DFT results

DFT (r2SCAN) run on BaPt₂S₃ (101) (No. 92), terminated by half a plane of Pt, with Ba beneath finished: outward displacement of the outermost Pt atoms relative to the slab centre = -0.23 Å
DFT (r2SCAN) run on Ni2Al2Si (P-3m1) finished: Ni-3d N(E_F) per eV per Ni atom = 0.26, Al-3p N(E_F) per eV per Al atom = 0.14, Si-3p N(E_F) per eV per Si atom = 0.25
DFT (r2SCAN) run on Li3CoH6 (C2/m) finished: E_above_hull = 25 meV atom⁻¹, crystal binding energy relative to isolated atoms = 2.71 eV/atom, ρ_calc = 2.01 g/cm^3
DFT (r2SCAN) run on Ti2TaW2N5 (P3m1) finished: ab-plane electron-phonon resistivity at 300 K = 49.04 μΩ-cm, phonon resistivity ρ_ph parallel to c at T = 300 K = 331.6 μΩ-cm, electron-phonon mass enhancement parameter λ = 0.445, electronic mean free path at T = 300 K = 3.475 nm
DFT (r2SCAN) run on ScMnSi (No. 189) finished: single-axis rms displacement u_rms (Sc, 298 K) = 0.075 Å, single-axis rms displacement u_rms (Mn, 298 K) = 0.075 Å, single-axis rms displacement u_rms (Si, 298 K) = 0.076 Å
r2SCAN shifted to the HSE06 gap run on olivine-type Mn₂GeSe₄ finished: calculated energy difference ΔE (absorption onset minus band gap) = 0.49 eV, direct absorption onset at α = 10 μm⁻¹ = 2.53 eV, α_direct at λ = 589 nm = 2.7 per μm, ideal solar cell efficiency for a 0.5 μm thick absorber with direct absorption only = 18.4 %
r2SCAN+U run on Cr(BF₄)₂ (No. 15) finished: calculated band-gap energy = 2.19 eV
DFT (r2SCAN) run on Li2HfZrO2N2 (P4/mmm) finished: magnitude of C_Q(Hf) = 702 MHz, highest pure quadrupole resonance frequency of hafnium = 150 MHz, Zr-site V_zz = -3.22 ×10²¹ V/m², quadrupole asymmetry parameter for zirconium = 0.00, magnitude of C_Q(Zr) = 13.7 MHz, highest pure quadrupole resonance frequency of zirconium = 4.11 MHz
HSE12s run on ZrMn₆GaSn₅ (No. 187) finished: average DOS within approximately ±0.4 eV of the Fermi level = 0.378 states/eV per atom, spin polarization near E_F = -26.21 %, maximum local spin moment = 4.364 μB
hybrid DFT (HSE06) run on Cr2Ni (Fmmm) finished: softest optical mode frequency at q = 0 (negative if unstable) = 70.82 cm-1
DFT (r2SCAN) run on Hf₂ZrPtAu₂Al₃ (No. 38) finished: magnitude of C_Q(Zr) = 26.2 MHz, highest pure quadrupole resonance frequency of zirconium = 7.02 MHz
hybrid DFT (HSE06) run on Li₃V₂O₄F₂ (No. 11) finished: size of the largest magnetic moment inside any vanadium atomic sphere = 1.49 μB
DFT (r2SCAN) run on Y₂PdAl (No. 225) finished: ε″ (interband, 3 eV) = 7.5, ε″ (interband, 5 eV) = 7.5
HISS run on HfPtS₂Se₂ (No. 12) finished: calculated smallest valence-to-conduction band gap at the same k-point = 1.708 eV
r2SCAN+rVV10 with HSE06 band edges run on Mg₃Te₂Se (No. 9), F_Se center finished: FWHM at 300 K of the luminescence from hole capture by a centre of charge 0 = 0.59 eV
r2SCAN+rVV10 run on C13H18BF4NO2 (P21) finished: number of electrons in occupied 2p states per O atom = 4.4, O 2p-band center vs. VBM (occupied states) = -3.59 eV, number of electrons in occupied 2p states per N atom = 3.8, N 2p-band center vs. VBM (occupied states) = -7.76 eV, number of electrons in occupied 2p states per F atom = 5.6, F 2p-band center vs. VBM (occupied states) = -4.42 eV
DFT (r2SCAN) run on La2SnO2Se3 (Pnma) finished: energy spacing of the two uppermost valence bands = 0.00 eV
DFT (r2SCAN) run on Mn₄ZnInC₂ (No. 187) finished: maximum spin moment within an atomic sphere = 2.59 μB, average spin splitting within 1 eV below the valence band maximum = 0.022 eV, mean spin-splitting energy over the first 1 eV of the unoccupied bands = 0.024 eV, maximum current spin polarization = 0.0 %, energy of the lowest competing magnetic order relative to the lowest altermagnetic order = 8.2 meV per magnetic atom
r2SCAN+rVV10 with HSE06 band edges run on Zn₂SnO₄(010) [spinel (110)] on cubic CdS(110) finished: valence band step from CdS to Zn₂SnO₄ = -0.56 eV, conduction band step from CdS to Zn₂SnO₄ = 0.15 eV
DFT (r2SCAN) run on TiTaGe (P31m), neutral Ti vacancy, 27-atom cell finished: average outward displacement of the defect's nearest neighbors = -0.077 Å, maximum change in position of a host atom = 0.499 Å
r2SCAN+rVV10 with HSE06 band edges run on Pm-3m SrMnO3(110) on Pnma LaGaO3(001) finished: valence band step from LaGaO₃ to SrMnO₃ = 0.21 eV, conduction band step from LaGaO₃ to SrMnO₃ = -3.34 eV
r2SCAN+U run on SnMo₅O₈ (No. 14) finished: average atomic basin volume of tin from Bader analysis = 22.2 Å³, average atomic basin volume of molybdenum from Bader analysis = 12.6 Å³, average atomic basin volume of oxygen from Bader analysis = 12.3 Å³
rVV10 run on xenon (No. 229) finished: average electron effective mass = 0.36 m_0
r2SCAN+rVV10 run on MgZn₂Cl₆ (No. 72) finished: magnitude of C_Q(Zn) = 4.77 MHz, highest pure quadrupole resonance frequency of zinc = 1.30 MHz